Computed values

crystal & space group & theory & remark & result \\
\hline
ScCrVO7 & R3 & r²SCAN+U & - & cell volume (hexagonal axes, 30 atoms) 541.8 Å³; volume per atom 18.06 Å³ \\
tetragonal NaBiTi$_2$O$_6$ & P4/mmm, No. 123 & MACE-MPA-0 (machine-learned potential) & - & unit cell volume 118.9 Å³; number of atoms in the cell 10 \\
SiC & I212121 & DFT (PBEsol) & - & unit cell volume (Z = 8) 173.4 Å³ \\
tetragonal Rb$_2$CdF$_4$ & I4/mmm, No. 139 & WC & - & volume of the conventional unit cell 269.3 Å³; number of atoms in the cell 14 \\
cubic Ni$_2$CoSn & F$\bar{4}$3m, No. 216 & MACE-MPA-0 (machine-learned potential) & not the ground state & conventional cell volume (Z = 4) 207.4 Å³; volume per atom 12.96 Å³ \\
rhombohedral Zn$_3$SnSeTe$_3$ & R3m, No. 160 & MACE-MPA-0 (machine-learned potential) & - & unit cell volume (hexagonal axes, Z = 3) 595.5 Å³ \\
Rb3SeF & Pm-3m & HSE06 hybrid DFT & - & conventional cell volume 158.4 Å³; number of formula units Z 1 \\
monoclinic TiSn$_2$S$_2$TeSe$_3$ & Cm, No. 8 & rev-vdW-DF2 & - & unit cell volume 453.5 Å³; number of formula units Z 2 \\
monoclinic CuZr & Cm, No. 8 & PET-MAD-S 1.6 (machine-learned potential) & - & cell volume V (Z = 8) 279.2 Å³ \\
tetragonal Ir$_4$PdAuZn$_6$ & I4/mmm, No. 139 & DFT (PBEsol) & - & volume of the conventional unit cell (24 atoms) 328.7 Å³ \\
monoclinic Ta$_4$Nb$_3$ & C2/m, No. 12 & DFT (PBEsol) & - & unit cell volume 245.8 Å³; number of formula units Z 2; volume per atom 17.56 Å³ \\
Cu2InAlSe4 & I-4 & HSE06 hybrid DFT & - & unit cell volume 374.1 Å³; number of formula units Z 2; volume per atom 23.38 Å³ \\
rhombohedral SrIrZn$_2$ & R$\bar{3}$m, No. 166 & PET-OMAD-S (machine-learned potential) & - & conventional cell volume (hexagonal axes) 250.6 Å³; number of atoms in the cell 12; volume per atom 20.89 Å³ \\
orthorhombic SnGeSe$_2$ & Pmn2$_1$, No. 31 & rev-vdW-DF2 & - & cell volume 202.5 Å³; number of formula units Z 2 \\
tetragonal WTeO$_6$ & P4mm, No. 99 & PET-OMAD-S (machine-learned potential) & - & unit-cell volume (8 atoms) 114.2 Å³ \\
tetragonal Sc$_2$Pt$_8$Bi & P4/mmm, No. 123 & OFR2 & - & volume of the conventional unit cell (11 atoms) 186.8 Å³ \\
hexagonal BaBeSiO$_4$ & P6$_3$, No. 173 & r2SCAN meta-GGA & - & unit cell volume (14 atoms) 181.7 Å³ \\
orthorhombic Sr$_2$Mg$_5$In$_3$ & Ibam, No. 72 & r2SCAN meta-GGA & - & unit cell volume (40 atoms) 1134 Å³ \\
cubic Li$_2$ScGa & F$\bar{4}$3m, No. 216 & r2SCAN meta-GGA & - & unit cell volume 276.2 Å³; number of atoms in the cell 16; volume per atom 17.26 Å³ \\
cubic ThRhBi & F$\bar{4}$3m, No. 216 & r²SCAN+rVV10 & - & unit cell volume (Z = 4) 309.5 Å³ \\
rhombohedral PtO$_2$ & R$\bar{3}$m, No. 166 & optB86b-vdW & - & unit-cell volume (hexagonal axes, 9 atoms) 110.0 Å³ \\
AuAlAsCl & R3m & SCAN & - & unit cell volume (hexagonal axes) 296.3 Å³; number of atoms in the cell 12 \\
rhombohedral ordered HgS$_{0.25}$Se$_{0.25}$Te$_{0.5}$ & R3m, No. 160 & PET-OMat-S (machine-learned potential) & - & volume of the unit cell (hexagonal axes, 24 atoms) 788.5 Å³ \\
hexagonal IrPtAu$_2$ & P$\bar{6}$m2, No. 187 & DFT-LDA & - & cell volume (Z = 1) 62.30 Å³ \\